| Compound | Symmetry | Functional | Computed smallest direct band-gap energy Eg,dir [eV] | Computed E_gap with SO coupling [eV] |
|---|---|---|---|---|
| KNa2AsS4 | I-42m, No. 121 | HSE06 | 3.12 | 3.11 |